{"compound": "TiZn2Si", "space_group": "C2/m", "method": "HSE", "cell volume V [Å³]": 113.7, "number of atoms in the cell": 8}
{"compound": "Ti₄VGa", "space_group": "P2₁/m, No. 11", "method": "r²SCAN", "cell volume (Z = 2) [Å³]": 195.4}